DFT results

CaHf(BO3)2 [R-3], mobile electrons by r2SCAN + spin-orbit coupling => Seebeck coefficient at 300 K (doping 1e+18 per cm³) -658 μV/K, Seebeck coefficient at 300 K (doping 1e+19 per cm³) -460 μV/K, Seebeck coefficient at 300 K (doping 1e+20 per cm³) -266 μV/K, Seebeck coefficient at 300 K (doping 1e+21 per cm³) -101 μV/K
TlHCO2 [Pnna], holes by HSE06 + spin-orbit coupling => Seebeck coefficient at 300 K (doping 1e+18 per cm³) 584 μV/K, Seebeck coefficient at 300 K (doping 1e+19 per cm³) 386 μV/K, Seebeck coefficient at 300 K (doping 1e+20 per cm³) 193 μV/K, Seebeck coefficient at 300 K (doping 1e+21 per cm³) 48 μV/K
potassium gold germanide (K3AuGe4) [Pmmn], mobile electrons by r2SCAN + spin-orbit coupling (remark: The undoped crystal's own electrons and holes change the coefficient by 10 μV/K or more up to 10¹⁹ per cm³ at 900 K, and the second set's often at heavier doping and lower temperature too. Those values hang on the gap, and on giving electrons and holes the same relaxation time. r2SCAN usually makes a gap too narrow. HSE06 gives these bands a gap of 1.13 eV) => Seebeck coefficient at 300 K (doping 1e+18 per cm³) -504 μV/K, Seebeck coefficient at 300 K (doping 1e+19 per cm³) -310 μV/K, Seebeck coefficient at 300 K (doping 1e+20 per cm³) -144 μV/K, Seebeck coefficient at 300 K (doping 1e+21 per cm³) -39 μV/K
CsNaTiO3 [Cmcm], electrons by r2SCAN + spin-orbit coupling => Seebeck coefficient at 300 K (doping 1e+18 per cm³) -600 μV/K, Seebeck coefficient at 300 K (doping 1e+19 per cm³) -403 μV/K, Seebeck coefficient at 300 K (doping 1e+20 per cm³) -216 μV/K, Seebeck coefficient at 300 K (doping 1e+21 per cm³) -78 μV/K
Ca2(C2O4)Cl2·2H2O [C2/m], holes by r2SCAN + spin-orbit coupling (remark: The holes are so heavy that they may hop rather than move in bands, which the calculation assumes) => Seebeck coefficient at 300 K (doping 1e+18 per cm³) 777 μV/K, Seebeck coefficient at 300 K (doping 1e+19 per cm³) 579 μV/K, Seebeck coefficient at 300 K (doping 1e+20 per cm³) 381 μV/K, Seebeck coefficient at 300 K (doping 1e+21 per cm³) 184 μV/K
Sb2Se3 [Fdd2], positive charge carriers (holes) by r2SCAN + spin-orbit coupling (remark: The undoped crystal's own electrons and holes change the coefficient by 10 μV/K or more up to 10¹⁸ per cm³ at 300 K, up to 10¹⁹ at 600 K and up to 10²⁰ at 900 K, and the second set's often at heavier doping and lower temperature too. Those values, of which some even have their sign reversed, hang on the gap, and on giving electrons and holes the same relaxation time. r2SCAN usually makes a gap too narrow. HSE06 gives these bands a gap of 0.39 eV) => Seebeck coefficient at 300 K (doping 1e+18 per cm³) 352 μV/K, Seebeck coefficient at 300 K (doping 1e+19 per cm³) 189 μV/K, Seebeck coefficient at 300 K (doping 1e+20 per cm³) 97 μV/K, Seebeck coefficient at 300 K (doping 1e+21 per cm³) 50 μV/K
strontium gold fluoride (SrAu2F12) [P-4m2], positive charge carriers (holes) by r2SCAN + spin-orbit coupling => Seebeck coefficient at 300 K (doping 1e+18 per cm³) 693 μV/K, Seebeck coefficient at 300 K (doping 1e+19 per cm³) 495 μV/K, Seebeck coefficient at 300 K (doping 1e+20 per cm³) 301 μV/K, Seebeck coefficient at 300 K (doping 1e+21 per cm³) 136 μV/K
lithium beryllium phosphide (LiBeP) [P4/nmm], mobile electrons by HSE06 + spin-orbit coupling => Seebeck coefficient at 300 K (doping 1e+18 per cm³) -382 μV/K, Seebeck coefficient at 300 K (doping 1e+19 per cm³) -193 μV/K, Seebeck coefficient at 300 K (doping 1e+20 per cm³) -58 μV/K, Seebeck coefficient at 300 K (doping 1e+21 per cm³) -62 μV/K
calcium silver palladium fluoride (CaAg2PdF6) [C2/m], mobile electrons by HSE06 + spin-orbit coupling (remark: The electrons are so heavy that they may hop rather than move in bands, which the calculation assumes) => Seebeck coefficient at 300 K (doping 1e+18 per cm³) -812 μV/K, Seebeck coefficient at 300 K (doping 1e+19 per cm³) -614 μV/K, Seebeck coefficient at 300 K (doping 1e+20 per cm³) -415 μV/K, Seebeck coefficient at 300 K (doping 1e+21 per cm³) -214 μV/K
BaSi(AsO4)2 [C2/m], holes by HSE06 + spin-orbit coupling => Seebeck coefficient at 300 K (doping 1e+18 per cm³) 700 μV/K, Seebeck coefficient at 300 K (doping 1e+19 per cm³) 502 μV/K, Seebeck coefficient at 300 K (doping 1e+20 per cm³) 304 μV/K, Seebeck coefficient at 300 K (doping 1e+21 per cm³) 118 μV/K
Sr3B2S6 [C2/c], positive charge carriers (holes) by r2SCAN + spin-orbit coupling => Seebeck coefficient at 300 K (doping 1e+18 per cm³) 644 μV/K, Seebeck coefficient at 300 K (doping 1e+19 per cm³) 446 μV/K, Seebeck coefficient at 300 K (doping 1e+20 per cm³) 247 μV/K, Seebeck coefficient at 300 K (doping 1e+21 per cm³) 58 μV/K
Ba5Nb2O9(O2) [C2/c], positive charge carriers (holes) by r2SCAN + spin-orbit coupling => Seebeck coefficient at 300 K (doping 1e+18 per cm³) 657 μV/K, Seebeck coefficient at 300 K (doping 1e+19 per cm³) 459 μV/K, Seebeck coefficient at 300 K (doping 1e+20 per cm³) 261 μV/K, Seebeck coefficient at 300 K (doping 1e+21 per cm³) 71 μV/K
sodium gold fluoride (NaAuF4) [I4/mcm], mobile electrons by r2SCAN + spin-orbit coupling => Seebeck coefficient at 300 K (doping 1e+18 per cm³) -754 μV/K, Seebeck coefficient at 300 K (doping 1e+19 per cm³) -556 μV/K, Seebeck coefficient at 300 K (doping 1e+20 per cm³) -358 μV/K, Seebeck coefficient at 300 K (doping 1e+21 per cm³) -164 μV/K
SrScSi4N7 [P6_3mc], positive charge carriers (holes) by HSE06 + spin-orbit coupling => Seebeck coefficient at 300 K (doping 1e+18 per cm³) 694 μV/K, Seebeck coefficient at 300 K (doping 1e+19 per cm³) 496 μV/K, Seebeck coefficient at 300 K (doping 1e+20 per cm³) 299 μV/K, Seebeck coefficient at 300 K (doping 1e+21 per cm³) 108 μV/K
Ba4AsPO [Cmcm], mobile electrons by HSE06 + spin-orbit coupling => Seebeck coefficient at 300 K (doping 1e+18 per cm³) -350 μV/K, Seebeck coefficient at 300 K (doping 1e+19 per cm³) -166 μV/K, Seebeck coefficient at 300 K (doping 1e+20 per cm³) -50 μV/K
barium calcium tin selenide (Ba2CaSnSe4) [P2/m], positive charge carriers (holes) by r2SCAN + spin-orbit coupling => Seebeck coefficient at 300 K (doping 1e+18 per cm³) 527 μV/K, Seebeck coefficient at 300 K (doping 1e+19 per cm³) 334 μV/K, Seebeck coefficient at 300 K (doping 1e+20 per cm³) 179 μV/K, Seebeck coefficient at 300 K (doping 1e+21 per cm³) 86 μV/K